With GFN1-xTB (tight binding), we obtain for GeSn (space group F-43m) a unit-cell volume of 226.2 Å³ and a number of formula units Z of 4.
Calculations on CuI (space group P4/nmm) with optB86b-vdW yield a cell volume of 104.8 Å³ and a number of formula units Z of 2.
With PBE+D3(BJ), we obtain for WZ indium phosphide a volume of the unit cell (4 atoms) of 102.3 Å³.
With r²SCAN, we obtain for BCu2GaO5 ludwigite a cell volume V (36 atoms) of 343.1 Å³.
Calculations on AlCu3 (space group I4/mmm) with LDA yield a cell volume V (Z = 2) of 92.35 Å³.
Calculations on BCaRh2Zn2 (space group P4/mmm) with HSE06 yield a volume of the unit cell (6 atoms) of 95.29 Å³.
Calculations on CaSe3Sr2 (space group P-3m1) with r²SCAN yield a unit cell volume of 176.0 Å³, a number of atoms in the cell of 6 and a volume per atom of 29.34 Å³.
With r²SCAN, we obtain for H6NaReZr (space group P63mc) a conventional cell volume (18 atoms) of 154.6 Å³ and a volume per atom of 8.590 Å³.
With r²SCAN, we obtain for Au12Li3Y (space group Im-3m) a unit cell volume (Z = 2) of 553.0 Å³.
With RPBE, we obtain for chalcopyrite copper aluminum ditelluride a unit cell volume of 464.8 Å³ and a number of formula units Z of 4.
With r²SCAN, we obtain for FeHf2N5Zr (space group Cm) a conventional cell volume (144 atoms) of 1704 Å³.
Calculations on Ca2Cl3GeLaS4 (space group Cmc21) with r²SCAN yield a unit-cell volume (44 atoms) of 1039 Å³ and a volume per atom of 23.62 Å³.